First-principles data

compound; symmetry; functional; result
Ca-Rh-Zn compound Ca2Rh2Zn15; R-3m, no. 166; r²SCAN; "zz component of the Ca electric-field-gradient tensor in its principal axis system -0.86 ×10²¹ V/m²; (V_xx − V_yy)/V_zz at the Ca site 0.00; Ca quadrupolar coupling magnitude 0.853 MHz; frequency of the uppermost Ca NQR line 0.183 MHz"
Ba2CaUO6 (barium calcium uranium oxide); C2/m, no. 12; r²SCAN; "zz component of the Ba electric-field-gradient tensor in its principal axis system -6.91 ×10²¹ V/m²; (V_xx − V_yy)/V_zz at the Ba site 0.60; Ba quadrupolar coupling magnitude 39.4 MHz; frequency of the uppermost Ba NQR line 20.9 MHz; zz component of the Ca electric-field-gradient tensor in its principal axis system -0.75 ×10²¹ V/m²; (V_xx − V_yy)/V_zz at the Ca site 0.27"
Li3Y3ZrO8 (lithium yttrium zirconium oxide); C222, no. 21; r²SCAN; "zz component of the Zr electric-field-gradient tensor in its principal axis system -6.61 ×10²¹ V/m²; (V_xx − V_yy)/V_zz at the Zr site 0.01; Zr quadrupolar coupling magnitude 28.1 MHz; frequency of the uppermost Zr NQR line 8.44 MHz"
ScIr2PdB (scandium iridium palladium boride); P4/mmm, no. 123; r²SCAN; "zz component of the Sc electric-field-gradient tensor in its principal axis system -1.77 ×10²¹ V/m²; (V_xx − V_yy)/V_zz at the Sc site 0.00; Sc quadrupolar coupling magnitude 9.39 MHz; frequency of the uppermost Sc NQR line 2.01 MHz; (V_xx − V_yy)/V_zz at the Pd site 0.00"
La3SiN4F; Pnma, no. 62; r²SCAN; "zz component of the Si electric-field-gradient tensor in its principal axis system -1.88 ×10²¹ V/m²; (V_xx − V_yy)/V_zz at the Si site 0.20; zz component of the F electric-field-gradient tensor in its principal axis system -2.10 ×10²¹ V/m²; (V_xx − V_yy)/V_zz at the F site 0.69"
LaCsTeBr2; Cmcm, no. 63; r²SCAN+rVV10; "zz component of the Cs electric-field-gradient tensor in its principal axis system 5.68 ×10²¹ V/m²; (V_xx − V_yy)/V_zz at the Cs site 0.33; Cs quadrupolar coupling magnitude 0.471 MHz; frequency of the uppermost Cs NQR line 0.100 MHz; zz component of the La electric-field-gradient tensor in its principal axis system -10.2 ×10²¹ V/m²; (V_xx − V_yy)/V_zz at the La site 0.01"
LiInUBr6 (lithium indium uranium bromide); P-31c, no. 163; r²SCAN+U; "zz component of the Li electric-field-gradient tensor in its principal axis system -0.007 ×10²¹ V/m²; (V_xx − V_yy)/V_zz at the Li site 0.00; Li quadrupolar coupling magnitude 0.0066 MHz; frequency of the uppermost Li NQR line 0.0033 MHz; zz component of the In electric-field-gradient tensor in its principal axis system -0.95 ×10²¹ V/m²; (V_xx − V_yy)/V_zz at the In site 0.00"
AuNbS2 (gold niobium sulfide); P-6m2, no. 187; r²SCAN; "zz component of the Nb electric-field-gradient tensor in its principal axis system -6.20 ×10²¹ V/m²; (V_xx − V_yy)/V_zz at the Nb site 0.00; Nb quadrupolar coupling magnitude 48.0 MHz; frequency of the uppermost Nb NQR line 8.00 MHz; zz component of the S electric-field-gradient tensor in its principal axis system 5.38 ×10²¹ V/m²; (V_xx − V_yy)/V_zz at the S site 0.00"
Ru-Fe-Ga compound Ru2FeGa; P4/mmm, no. 123; r²SCAN; "zz component of the Ga electric-field-gradient tensor in its principal axis system 1.73 ×10²¹ V/m²; (V_xx − V_yy)/V_zz at the Ga site 0.00; Ga quadrupolar coupling magnitude 7.15 MHz; frequency of the uppermost Ga NQR line 3.58 MHz"
Ti-Nb-Ga compound Ti2NbGa3; Cmmm, no. 65; r²SCAN; "zz component of the Ti electric-field-gradient tensor in its principal axis system 3.23 ×10²¹ V/m²; (V_xx − V_yy)/V_zz at the Ti site 0.00; Ti quadrupolar coupling magnitude 19.3 MHz; frequency of the uppermost Ti NQR line 4.13 MHz; zz component of the Nb electric-field-gradient tensor in its principal axis system 4.57 ×10²¹ V/m²; (V_xx − V_yy)/V_zz at the Nb site 0.15"
Hf-In compound Hf2In3; Fdd2, no. 43; r²SCAN; "zz component of the Hf electric-field-gradient tensor in its principal axis system -11.4 ×10²¹ V/m²; (V_xx − V_yy)/V_zz at the Hf site 0.44; Hf quadrupolar coupling magnitude 933 MHz; frequency of the uppermost Hf NQR line 196 MHz"
LaPdSn3; Pmn21; r²SCAN; "zz component of the La electric-field-gradient tensor in its principal axis system -8.90 ×10²¹ V/m²; (V_xx − V_yy)/V_zz at the La site 0.56; La quadrupolar coupling magnitude 44.3 MHz; frequency of the uppermost La NQR line 9.18 MHz; zz component of the Pd electric-field-gradient tensor in its principal axis system -4.36 ×10²¹ V/m²; (V_xx − V_yy)/V_zz at the Pd site 0.07"
C30H22Cl2CuN2O12; P-1, no. 2; r²SCAN+rVV10; "zz component of the N electric-field-gradient tensor in its principal axis system -6.49 ×10²¹ V/m²; (V_xx − V_yy)/V_zz at the N site 0.61; N quadrupolar coupling magnitude 3.21 MHz; frequency of the uppermost N NQR line 2.90 MHz; zz component of the Cu electric-field-gradient tensor in its principal axis system -10.8 ×10²¹ V/m²; (V_xx − V_yy)/V_zz at the Cu site 0.49"
Cr3Pd12Ga; P4/mmm; r²SCAN; "zz component of the Ga electric-field-gradient tensor in its principal axis system -0.51 ×10²¹ V/m²; (V_xx − V_yy)/V_zz at the Ga site 0.00; Ga quadrupolar coupling magnitude 2.13 MHz; frequency of the uppermost Ga NQR line 1.06 MHz"
WMnLa3O6S3; P63/m, no. 176; r²SCAN; "zz component of the La electric-field-gradient tensor in its principal axis system -4.24 ×10²¹ V/m²; (V_xx − V_yy)/V_zz at the La site 0.45; La quadrupolar coupling magnitude 21.1 MHz; frequency of the uppermost La NQR line 4.43 MHz; zz component of the Mn electric-field-gradient tensor in its principal axis system 0.84 ×10²¹ V/m²; (V_xx − V_yy)/V_zz at the Mn site 0.00"
BiNiPtO6 (bismuth nickel platinum oxide); P42nm, no. 102; r²SCAN+U; "zz component of the Bi electric-field-gradient tensor in its principal axis system 18.5 ×10²¹ V/m²; (V_xx − V_yy)/V_zz at the Bi site 0.06; Bi quadrupolar coupling magnitude 189 MHz; frequency of the uppermost Bi NQR line 31.4 MHz; zz component of the Ni electric-field-gradient tensor in its principal axis system -0.94 ×10²¹ V/m²; (V_xx − V_yy)/V_zz at the Ni site 0.77"
La3AgAu; Cmcm; r²SCAN; "zz component of the Ag electric-field-gradient tensor in its principal axis system -2.76 ×10²¹ V/m²; (V_xx − V_yy)/V_zz at the Ag site 0.05"
Cu-Au-Ga compound Cu3Au3Ga2; R32, no. 155; r²SCAN; "zz component of the Cu electric-field-gradient tensor in its principal axis system -5.42 ×10²¹ V/m²; (V_xx − V_yy)/V_zz at the Cu site 0.04; Cu quadrupolar coupling magnitude 28.8 MHz; frequency of the uppermost Cu NQR line 14.4 MHz; zz component of the Ga electric-field-gradient tensor in its principal axis system -1.44 ×10²¹ V/m²; (V_xx − V_yy)/V_zz at the Ga site 0.00"
La-Rh-Ag-In compound La3Rh2AgIn3; P-62m, no. 189; r²SCAN; "zz component of the La electric-field-gradient tensor in its principal axis system -8.27 ×10²¹ V/m²; (V_xx − V_yy)/V_zz at the La site 0.51; La quadrupolar coupling magnitude 41.2 MHz; frequency of the uppermost La NQR line 8.59 MHz; zz component of the Rh electric-field-gradient tensor in its principal axis system 13.0 ×10²¹ V/m²; (V_xx − V_yy)/V_zz at the Rh site 0.00"
VZn15; P-6m2; r²SCAN; "zz component of the V electric-field-gradient tensor in its principal axis system -0.26 ×10²¹ V/m²; (V_xx − V_yy)/V_zz at the V site 0.26; V quadrupolar coupling magnitude 0.328 MHz; frequency of the uppermost V NQR line 0.070 MHz"
Cs2TlCd2Cl7; I4/mmm; r²SCAN+rVV10; "zz component of the Cs electric-field-gradient tensor in its principal axis system -1.61 ×10²¹ V/m²; (V_xx − V_yy)/V_zz at the Cs site 0.00; Cs quadrupolar coupling magnitude 0.134 MHz; frequency of the uppermost Cs NQR line 0.029 MHz; zz component of the Tl electric-field-gradient tensor in its principal axis system 0.22 ×10²¹ V/m²; (V_xx − V_yy)/V_zz at the Tl site 0.00"
hafnium diarsenide; Pnma, no. 62; r²SCAN; "zz component of the Hf electric-field-gradient tensor in its principal axis system -6.13 ×10²¹ V/m²; (V_xx − V_yy)/V_zz at the Hf site 0.34; Hf quadrupolar coupling magnitude 499 MHz; frequency of the uppermost Hf NQR line 106 MHz"
Ba2NiZrS5; Cmc21; r²SCAN+rVV10; "zz component of the Ni electric-field-gradient tensor in its principal axis system 6.85 ×10²¹ V/m²; (V_xx − V_yy)/V_zz at the Ni site 0.30; Ni quadrupolar coupling magnitude 26.8 MHz; frequency of the uppermost Ni NQR line 13.6 MHz; zz component of the Zr electric-field-gradient tensor in its principal axis system -9.31 ×10²¹ V/m²; (V_xx − V_yy)/V_zz at the Zr site 0.53"
NbWMo2; Immm; r²SCAN; "zz component of the Mo electric-field-gradient tensor in its principal axis system 0.77 ×10²¹ V/m²; (V_xx − V_yy)/V_zz at the Mo site 0.50; Mo quadrupolar coupling magnitude 0.409 MHz; frequency of the uppermost Mo NQR line 0.117 MHz"